First-principles data

MnRu₃ in Cmmm by DFT (r2SCAN) (remark: another spin order may be lower) => magnetic moment 5.79 μB per formula unit
CoCuNi2 in P2/m by DFT (r2SCAN) (remark: another spin order may be lower) => magnetic moment 3.10 μB per formula unit
SrFe₂O(BO₃)₂ in R3̄ by DFT (r2SCAN) => magnetic moment 0.00 μB per formula unit
LaUO4 in R-3m by DFT-PBE => magnetic moment 1.00 μB per formula unit
Tl2Te3 in C2/c by vdW-DF-cx => magnetic moment 0.00 μB per formula unit
Mg₂Pd₉Pb in I4mm by DFT (r2SCAN) => magnetic moment 0.00 μB per formula unit
Ba₁₁BiCu₆W₆O₃₆ in P1 by r²SCAN+U (remark: the magnetic order is undecided) => magnetic moment 5.00 μB per formula unit
YSnF₇ in P2₁ by r²SCAN0 => magnetic moment 0.00 μB per formula unit
Mn₂Pt₉Au in P4/mmm by DFT (r2SCAN) => magnetic moment 9.59 μB per formula unit
Si₂Se in Cmcm by r²SCAN+rVV10 => magnetic moment 0.00 μB per formula unit
ZrIrBi in F4̄3m by r²SCAN+D4 => magnetic moment 0.00 μB per formula unit
Hf₃Mn₇Fe₂ in R3̄m by DFT (r2SCAN) => magnetic moment 0.00 μB per formula unit
V2TiReS8 in Pmm2 by DFT (LDA) (remark: another spin order may be lower) => magnetic moment 0.87 μB per formula unit
SmLuO₃ in Cmcm by DFT-PBE (remark: 4f moments left out) => magnetic moment 0.00 μB per formula unit
Ta₆NbGe in Pmm2 by DFT (r2SCAN) => magnetic moment 0.00 μB per formula unit
Rb₂MgZn₂Si₂H₁₀ in P1̄ by r²SCANh => magnetic moment 0.00 μB per formula unit
MnPt₃O₆ in Cmmm by AM05 (remark: not the ground state) => magnetic moment 4.90 μB per formula unit
CaSbS₂Br in C2/m by rev-vdW-DF2 => magnetic moment 0.00 μB per formula unit
Sc₄Sb₃ in C2/m by DFT (r2SCAN) => magnetic moment 1.5 μB per formula unit
KHg3NiF9 in P-6c2 by PBE+U (remark: another spin order may be lower) => magnetic moment 2.00 μB per formula unit
LiTlO in P3m1 by rev-vdW-DF2 => magnetic moment 0.00 μB per formula unit
FePt8Al2 in C2/m by DFT (r2SCAN) => magnetic moment 4.05 μB per formula unit
ReMnPt4Ga2 in R-3m by DFT-PBEsol (remark: doubtful; another spin order may be lower) => magnetic moment 4.74 μB per formula unit
post-perovskite manganese sesquioxide by hybrid DFT (HSE06) (remark: other calculations of this phase find no net moment) => magnetic moment 8.00 μB per formula unit